Simulation summary

Cu2GaBO4 in I-4, #82 by DFT-r2SCAN => unit cell volume (16 atoms) 156.0 Å³
hcp Ag by DFT-PBEsol => cell volume (2 atoms) 33.45 Å³, volume per atom 16.72 Å³
BeAl2Te4 in I-4, #82 by DFT (LDA) => volume of the unit cell (Z = 2) 386.2 Å³
Nb6PtGa in I4/mmm, #139 by DFT-r2SCAN => unit cell volume (Z = 2) 276.2 Å³, volume per atom 17.26 Å³